Computed values

- RaNiO₃ in P6₃/mmc, No. 194, temperature: 300: r2SCAN+U four-phonon contribution to the total scattering rate of heat-carrying phonons at 300 K (BTE, r2SCAN+U) 13 %, phonon mean free path at 50% cumulative lattice thermal conductivity at 300 K (BTE, r2SCAN+U) 39.2 nm